1. Hg2CdSeS2 in Cmc2_1: r2SCAN+rVV10 m_e* (DOS) 0.040 m_0, effective density of states for electrons at room temperature 2e+17 per cm³, ΔE to next CB 1.62 eV, effective mass of holes 1.0 m_0, valence band DOS mass 1.2 m_0, effective valence band density of states (300 K) 3.4e+19 per cm³
2. ZnInGaO4 in R3m, Pb(Zn) center: DFT-HSE06 (remark: further charges may be stable) PL FWHM (300 K, hole capture, initial charge +1) 0.65 eV
3. TiMo5Al2 in P-4m2: DFT-r2SCAN bulk elastic modulus 215 GPa
4. PbSb2Te4 in R-3m: vdW-DF-cx calculated density 7.04 g/cm^3, formation energy with respect to competing phases 6 meV atom⁻¹